| compound | symmetry | method | C11 [GPa] | C12 [GPa] | C13 [GPa] | C33 [GPa] | C44 [GPa] | C66 [GPa] |
|---|---|---|---|---|---|---|---|---|
| Ba2Cu3AgAs4 | P-4m2 | DFT (r2SCAN) | 107 | 62.4 | 53.6 | 110 | 47.9 | 30.8 |